DFT results

Within r2SCAN with HSE06 band edges, N on O's site in Gd2S3-type Y2O3 [Pnma] (site 4c at 0.13 0.25 0.78) is found to have an unpaired-spin count for q = +3 of 2, an unpaired-spin count for q = +2 of 1, an unpaired-spin count for q = +1 of 0.00, an unpaired-spin count for q = 0 of 1 and an unpaired-spin count for q = -1 of 0.00.

Within r2SCAN+rVV10 with HSE06 band edges, the Ta$_\text{Mo}$ defect in α-MoO$_3$ (remark: further charges may be stable) is found to have an unpaired-spin count for q = +2 of 1, an unpaired-spin count for q = 0 of 1 and an unpaired-spin count for q = -1 of 0.00.

Within r2SCAN+rVV10 with HSE06 band edges, the v$_\text{Cl}$ defect in orthorhombic Cs$_5$Nb$_2$S$_4$Cl$_9$ [Immm, no. 71] (Wyckoff position 8l (0, 0.25, 0.13)) is found to have an unpaired-spin count for q = +1 of 0.00, an unpaired-spin count for q = 0 of 1 and an unpaired-spin count for q = -1 of 0.00.

Mn on Cu's site in Cu2SiS3 [Cmc21] was studied in r2SCAN with HSE06 band edges (remark: further charges may be stable), where its unpaired-spin count for q = +1 equals 5 and its unpaired-spin count for q = 0 equals 4.

The Fe$_\text{Mg}$ defect in rhombohedral ordered Mg$_{0.5}$Hg$_{0.5}$O [R-3m, no. 166] was studied in r2SCAN with HSE06 band edges, where its unpaired-spin count for q = +1 equals 5 and its unpaired-spin count for q = 0 equals 4.

Within r2SCAN with HSE06 band edges, the K$_\text{Ba}$ defect in trigonal BaBiSbO$_6$ [P-31c, no. 163] (remark: further charges may be stable) is found to have an unpaired-spin count for q = +1 of 0.00, an unpaired-spin count for q = 0 of 1 and an unpaired-spin count for q = -1 of 0.00.

The O$_\text{i}$ defect in ilmenite-type ZnSnO$_3$ [R-3, no. 148] was studied in r2SCAN with HSE06 band edges, where its unpaired-spin count for q = +2 equals 0.00, its unpaired-spin count for q = +1 equals 1, its unpaired-spin count for q = 0 equals 0.00 and its unpaired-spin count for q = -2 equals 0.00.

Within r2SCAN with HSE06 band edges, the F$_\text{O}$ defect in alpha-B$_6$O is found to have an unpaired-spin count for q = +1 of 0.00, an unpaired-spin count for q = 0 of 1 and an unpaired-spin count for q = -1 of 0.00.

Within r2SCAN with HSE06 band edges, the v$_\text{Ag}$ defect in monoclinic Ag$_2$Al$_2$SeS$_3$ [C2, no. 5] (remark: further charges may be stable) is found to have an unpaired-spin count for q = 0 of 1 and an unpaired-spin count for q = -1 of 0.00.

Within r2SCAN+rVV10 with HSE06 band edges, a vanadium-on-Sb substitution in rhombohedral BiSbTe$_3$ [R3m, no. 160] is found to have an unpaired-spin count for q = 0 of 2 and an unpaired-spin count for q = -1 of 3.

The Ca$_\text{i}$ defect in zircon-type CaCrO$_4$ was studied in r2SCAN with HSE06 band edges (remark: further charges may be stable), where its unpaired-spin count for q = +2 equals 0.00, its unpaired-spin count for q = +1 equals 1 and its unpaired-spin count for q = 0 equals 2.

Within r2SCAN with HSE06 band edges, the N$_\text{O}$ defect in orthorhombic BaGeO$_3$ [P2$_1$2$_1$2$_1$, no. 19] (Wyckoff position 4a (0.21, 0.29, 0.95)) (remark: further charges may be stable) is found to have an unpaired-spin count for q = +2 of 1, an unpaired-spin count for q = +1 of 0.00, an unpaired-spin count for q = 0 of 1 and an unpaired-spin count for q = -1 of 0.00.

The v$_\text{Sb}$ defect in rhombohedral HgGa$_4$Sb$_4$Te [R3m, no. 160] (Wyckoff position 3a (0, 0, 0.05)) was studied in r2SCAN+rVV10 with HSE06 band edges (remark: further charges may be stable), where its unpaired-spin count for q = 0 equals 1 and its unpaired-spin count for q = -1 equals 0.00.

The O$_\text{i}$ defect in monoclinic ZnTi(BO$_3$)$_2$ [P2$_1$/c, no. 14] was studied in r2SCAN with HSE06 band edges, where its unpaired-spin count for q = +2 equals 0.00, its unpaired-spin count for q = +1 equals 1, its unpaired-spin count for q = 0 equals 0.00 and its unpaired-spin count for q = -2 equals 0.00.

O vacancy in Y4Hf3O12 [P-1] (site 2i at 0.33 0.42 0.53) was studied in r2SCAN with HSE06 band edges (remark: further charges may be stable), where its unpaired-spin count for q = +2 equals 0.00, its unpaired-spin count for q = +1 equals 1 and its unpaired-spin count for q = 0 equals 0.00.

Within r2SCAN with HSE06 band edges, the Al$_\text{C}$ defect in tetragonal B$_2$CS [I-42d, no. 122] is found to have an unpaired-spin count for q = +2 of 3, an unpaired-spin count for q = +1 of 2, an unpaired-spin count for q = 0 of 1 and an unpaired-spin count for q = -1 of 0.00.